* CrTiNbO6 in P42nm, tetragonal: harmonic phonons (r²SCAN+U, with PBEsol+U's Born charges) softest zone-centre optic mode frequency (r²SCAN+U, negative when imaginary) -57 cm-1, highest zone-centre mode frequency from r²SCAN+U, neglecting LO–TO splitting 826 cm-1, min ωph(q) over cell-doubling q (r2SCAN+U, < 0 if imaginary) -63 cm-1, largest imaginary phonon frequency (r2SCAN+U, reported as negative, 0 if none) -63 cm-1, upper limit of the r²SCAN+U phonon spectrum 826 cm-1
* Li3CrF6 in P21/c: harmonic phonons (r²SCAN+U, with PBEsol+U's Born charges) softest zone-centre optic mode frequency (r²SCAN+U, negative when imaginary) 36 cm-1, highest zone-centre mode frequency from r²SCAN+U, neglecting LO–TO splitting 589 cm-1, min ωph(q) over cell-doubling q (r2SCAN+U, < 0 if imaginary) 41 cm-1, largest imaginary phonon frequency (r2SCAN+U, reported as negative, 0 if none) 0 cm-1, upper limit of the r²SCAN+U phonon spectrum 669 cm-1, r²SCAN+U mean phonon frequency ⟨ω⟩ 315 cm-1